We ran r2SCAN on the (11$\bar{2}$0) surface of Pd$_{5}$Cs$_{13}$C$_{12}$ (R$\bar{3}$, rhombohedral) and found that its surface energy is 0.13 J/m^2. When ScMg$_{3}$S$_{4}$ (I4/mmm, tetragonal) is calculated with r2SCAN, the magnetic moment per atom is 0.00 μB/atom. We ran r2SCAN on LiCaBr5 (Pnma) and found that its compression modulus is 13 GPa. When CrB-type nickel monoboride is calculated with r2SCAN, the high-energy cut-off of the phonon spectrum is 100 meV. When the 119Sn Mössbauer spectrum of PrMn6Sn6 (Immm) is calculated with r2SCAN, the average Mössbauer isomer shift (IS) referenced to CaSnO$_{3}$ or SnO$_{2}$ is 1.95 mm/s. When Sr$_{3}$Ba (P2/m, monoclinic) is calculated with r2SCAN, the shortest Sr–Sr distance is 4.21 Å and the shortest Ba–Sr distance is 4.24 Å. When a neutral Na vacancy (site 3 of 3) in Na2SO3 (P-3) (36-atom cell) is calculated with r2SCAN0, the computed largest eigenvalue gap in the neighborhood of the Fermi level is 4.542 eV, the computed HOMO-LUMO gap is 2.919 eV, the total magnetic moment per cell is 1 Bohr magnetons and the largest local magnetic moment (spin contribution) is 0.147 Bohr magnetons. We ran r2SCAN on NiFeZrHf (F$\bar{4}$3m, cubic) and found that its plasma frequency ω$_{p}$ is 4.18 eV, its Fermi velocity v$_{F}$ (rms) is 3.35 ×10⁵ m/s, its interconnect figure of merit ρλ is 10.6 ×10⁻¹⁶ Ω m² and its spin polarization of the current is 35 %. We ran r2SCAN+rVV10 on C$_{13}$H$_{13}$OP (Pc, monoclinic) and found that its shear modulus μ is 4.9 GPa, its Young's modulus of elasticity is 13.0 GPa, its Poisson's coefficient ν is 0.33, its crystal density is 1.37 g cm⁻³, its bulk modulus is 12.1 GPa and its Ranganathan–Ostoja-Starzewski anisotropy index is 2.2. We ran r2SCAN with spin–orbit coupling on conduction electrons in Ga$_{2}$Ag$_{2}$Te$_{3}$Se (C2, monoclinic) (remark: The undoped crystal's own electrons and holes change the coefficient by 10 μV/K or more up to 10¹⁸ per cm³ at 900 K, and the second set's often at heavier doping and lower temperature too. Those values hang on the gap, and on giving electrons and holes the same relaxation time. r2SCAN usually makes a gap too narrow. HSE06 gives these bands a gap of 1.11 eV) and found that its maximum power factor divided by relaxation time at 600 K with a Seebeck coefficient magnitude of at least 100 μV/K is 3.0 ×10¹⁰ W/(m K² s) and its maximum power factor divided by relaxation time at 900 K with a Seebeck coefficient magnitude of at least 100 μV/K is 7.6 ×10¹⁰ W/(m K² s). We ran r2SCAN on indium orthotantalate (InTaO$_{4}$) (C2/m, monoclinic) and found that its elastic tensor component C$_{46}$ is 3.4 GPa. We ran r2SCAN on Pt$_{3}$RhY$_{2}$Ge$_{4}$ (P$\bar{4}$m2, tetragonal) and found that its bandwidth of hyperbolic dispersion is 0.00 eV and its average interband ε₂ between 800 and 2500 nm is 25. When Ca3MgSe4 (P4/mmm) is calculated with r2SCAN+rVV10, the density-of-states mass of conduction electrons is 0.73 m_0, the N$_{C}$ (300 K) is 1.6e+19 cm^-3, the energy separation between the two lowest conduction bands is 0.49 eV, the hole effective mass m$_{h}$* is 0.81 m_0, the valence-band density-of-states effective mass is 1.3 m_0 and the effective density of states at the valence band edge at room temperature is 3.5e+19 cm^-3. We ran r2SCAN on Al$_{2}$Rh$_{4}$MnCr (P4/mmm, tetragonal) and found that its partial DOS of Cr 3d states at E$_{F}$ per eV and Cr atom is 0.67, its partial DOS of Mn 3d states at E$_{F}$ per eV and Mn atom is 0.12, its partial DOS of Rh 4d states at E$_{F}$ per eV and Rh atom is 0.42 and its partial DOS of Al 3p states at E$_{F}$ per eV and Al atom is 0.081. We ran r2SCAN on K2Cd(TeO3)2 (R-3m) and found that its average QTAIM charge of K is 0.88 e, its average QTAIM charge of Cd is 1.34 e, its average QTAIM charge of Te is 2.17 e and its average QTAIM charge of O is -1.24 e. When weberite-type TaLa$_{3}$O$_{7}$ (+0.5% [100] uniaxial strain) is calculated with r2SCAN, the min. optical phonon freq. at Γ (imag. as negative) is -31.21 1/cm, the average ε$_{∞}$ is 4.480 and the mean long-wavelength refractive index is 2.116. When BaN (Cmmm) is calculated with r2SCAN+rVV10, the electric field gradient V$_{zz}$ at N is 3.43 ×10²¹ V/m², the asymmetry parameter η of the N EFG tensor is 0.59, the absolute value of the nuclear quadrupole coupling constant of nitrogen is 1.70 MHz and the N NQR frequency ν$_{NQR}$ (highest line) is 1.52 MHz. When Al$_{4}$Ga$_{4}$Zn (I4/mmm, tetragonal) is calculated with r2SCAN, the per-atom electron population of the occupied Al(3p) states is 2.1 and the occupied Al 3p band center relative to the Fermi level is -4.71 eV. We ran r2SCAN on Heusler MnRu$_{2}$Si (Fm$\bar{3}$m, cubic) and found that its average on-site harmonic force constant for ruthenium is 220 N/m, its average on-site harmonic force constant for manganese is 228 N/m and its average on-site harmonic force constant for silicon is 148 N/m. We ran r2SCAN on Pt$_{3}$VMg$_{2}$Sb$_{3}$ (Cc, monoclinic) and found that its computed minimum direct band gap is 0.45 eV and its computed band gap with SOC is 0.41 eV. We ran HSE06 on the Li$_{\mathrm{i}}$–V$_{\mathrm{Hf}}$ center in monoclinic hafnium(IV) oxide and found that its spin magnetic moment in the -1 charge state is 0 Bohr magnetons. When ReCuSr$_{2}$O$_{6}$ (C2/m, monoclinic) is calculated with r2SCAN shifted to the HSE06 gap, the computed absorption onset energy minus bandgap is 0.00 eV, the direct absorption onset at α = 10 μm⁻¹ is 1.22 eV, the direct absorption coefficient at 589 nm is 11 per μm and the limiting efficiency of a 0.5-micrometre-thick solar cell based on the direct absorption spectrum is 31.4 %. When Ir$_{2}$W (Pnma, orthorhombic) is calculated with r2SCAN, the computed E$_{gap}$ is 0.00 eV. When electrons in Al2SiSe (I-42d) is calculated with HSE06 with spin–orbit coupling, the maximum power factor divided by relaxation time at room temperature with a Seebeck coefficient magnitude of at least 100 μV/K is 6.4 ×10¹⁰ W/(m K² s).